r2SCAN+D3(BJ) gives VPt2S3Se3 [Cm] a cell volume (18 atoms) of 355.9 Å³.
r2SCAN+rVV10 gives LiHS [Ama2] a cell volume of 184.8 Å³ and a number of formula units Z of 4.
r²SCAN gives CaNiSi [P4/nmm, tetragonal] a cell volume of 110.2 Å³ and a number of formula units Z of 2.
PBE predicts that PbSnTa₆ [Pm3̄, cubic] has a cell volume of 153.0 Å³ and a number of atoms in the cell of 8.
HSE06 predicts that KNbO3 [P4mm] has a cell volume of 64.85 Å³ and a number of formula units Z of 1.
PBEsol gives Bi₂O₇Te₂ [C2/m, monoclinic] a cell volume of 354.4 Å³ and a number of atoms in the cell of 22.
rev-vdW-DF2 gives 1T-SSeSn a cell volume (3 atoms) of 74.14 Å³.
PBEsol gives Ni₂RhSc₄Zn [R3̄m, rhombohedral] a cell volume (hexagonal axes, 24 atoms) of 388.2 Å³.
r2SCAN+rVV10 predicts that InLaPt₄ [F4̄3m, cubic] has a cell volume (Z = 4) of 450.3 Å³.
r²SCAN gives Hf₂MgZr [P4mm, tetragonal] a cell volume (4 atoms) of 90.48 Å³.
optB88-vdW predicts that ReB2-type B₂Ru [P6₃/mmc, hexagonal] has a cell volume of 54.87 Å³ and a number of formula units Z of 2.
r²SCAN gives SnTa₂W₃ [Cmmm, orthorhombic] a cell volume (Z = 2) of 206.7 Å³.
r2SCAN+rVV10 predicts that C₈H₁₂Cl₂N₄Zn [P1̄, triclinic] has a cell volume (Z = 2) of 548.1 Å³ and a volume per atom of 10.15 Å³.
PET-OMat-S (machine-learned potential) predicts that Al₂InN₈Sc₃Y₂ [Pmm2, orthorhombic] has a cell volume of 190.0 Å³, a number of atoms in the cell of 16 and a volume per atom of 11.87 Å³.
HSE06 gives Cu₃LaO₆Y₂ [C2/m, monoclinic] a cell volume (Z = 2) of 389.0 Å³.
PET-OMAD-S (machine-learned potential) gives Ge₃Si₅ [P4̄3m, cubic] a cell volume of 167.2 Å³, a number of formula units Z of 1 and a volume per atom of 20.90 Å³.